Computed values

Crystal & Space group & Functional & Result \\
\hline
RhPt$_5$Zr$_4$Y$_2$ & I4/mmm, No. 139 & DFT-HSE06 & E$_{form}$ -1.15 eV/atom \\
PtSr$_2$Ge & Amm2, No. 38 & r²SCAN+rVV10 & energy released on N$_2$ uptake 2.75 eV per molecule \\